DFT results

Formula & Symmetry & System & Method & Result \\
\hline
CaThB4C4 & P4/m & wavelength: 532, thickness: 10 & DFT (PBEsol) & C*ab 2; fraction of incident solar radiation absorbed by a flat surface 60 %; daylight transmittance at a film thickness of 10 nm 57 %; photon-energy span of the hyperbolic band 0.00 eV; polarised reflectance contrast ΔR at 532 nm 12 points \\
Pt2Te3 & R-3m & wavelength: 633, thickness: 10 & r2SCAN meta-GGA & C*ab 8; fraction of incident solar radiation absorbed by a flat surface 34 %; T_vis (10 nm film) 21 %; photon-energy span of the hyperbolic band 0.00 eV \\